Calculated properties

orthorhombic antiperovskite Ca3GeO (space group Pnma, No. 62), (001) facet, outermost layer 2 Ca, subsurface Ca, from the bulk band edges by HSE06 (remark: The ionisation energy lies outside the usual range, so it may be wrong) → surface electron affinity 1.17 eV